orthorhombic AuNiCuO$_{4}$ (Imma, No. 74), 600 K by r2SCAN+U -> median mean free path (MFP) of heat-conducting phonons 25 nm, κ-weighted median phonon speed 2.5 km/s, τ$_{median}$ of heat-conducting phonons 8.0 ps
cubic perovskite MnTlF$_{3}$ by r2SCAN+U -> specific heat at constant volume at 298 K 0.363 kJ/(kg K)
Mo2O3(PO4)2 (P21/m) by r²SCAN -> minimum P–O interatomic distance 1.49 Å, minimum Mo–O interatomic distance 1.66 Å
C14 ScFe2 (P63/mmc) by MS2 -> spin moment of scandium 0.39 μ_B, spin moment of iron 1.90 μ_B